Simulation summary

GdScO3 (Pnma); PBE+U; conventional cell volume: 256.8 Å³; number of formula units Z: 4
Ru2SrSi2 (I4/mmm); HSE03; unit cell volume (10 atoms): 182.8 Å³
Au5Ir (P-1); HSE06 (remark: doubtful); unit cell volume: 101.7 Å³; number of atoms in the cell: 6; volume per atom: 16.94 Å³
AsOF (Pna21); r2SCAN+D3(BJ); volume of the conventional unit cell (12 atoms): 200.5 Å³
Cr9SrP5 (P63/mmc); PBE; unit cell volume: 420.6 Å³; number of formula units Z: 2
MoVTi2C4 (C2/m); r²SCAN; unit cell volume: 157.3 Å³; number of formula units Z: 2; volume per atom: 9.833 Å³
Ge3C (P3m1); PBEsol; unit-cell volume: 68.33 Å³; number of atoms in the cell: 4; volume per atom: 17.08 Å³
SnPdS3 (C2/m); r2SCAN+rVV10; unit cell volume (20 atoms): 466.6 Å³